Q: What does r2SCAN with spin–orbit coupling give for CoMnTe [Cmcm]?
A: The magnetocrystalline anisotropy energy per unit volume is 3.10 MJ/m³.

Task: estimate the HSE06+D3 result for Na2S4Se [C2/c].
Answer: formation energy -0.59 eV/atom

Task: estimate the r2SCAN result for Cm4NiRh3 [Pmm2].
Answer: Fermi-level density of states 0.43 per eV per atom

Task: estimate the r2SCAN+rVV10 result for Cs2PbO2 [P-1].
Answer: mean phonon frequency ⟨ω⟩ for Cs atoms 66 cm⁻¹, mean phonon frequency ⟨ω⟩ for Pb atoms 90 cm⁻¹ and mean phonon frequency ⟨ω⟩ for O atoms 301 cm⁻¹